Simulation summary

We ran DFT-r2SCAN on Y2ScSe3 (space group Immm) and found that its states at the Fermi level is 0.53 per eV per atom.

When monoclinic Ag2Zn8Ga (space group C2/m, #12) is calculated with DFT-r2SCAN, the states at the Fermi level is 0.26 per eV per atom.

We ran DFT-r2SCAN on USbS (space group P4/nmm) and found that its states at the Fermi level is 0.50 per eV per atom.

When Sc2VRu3 (space group Cmmm) is calculated with DFT-r2SCAN, the states at the Fermi level is 0.31 per eV per atom.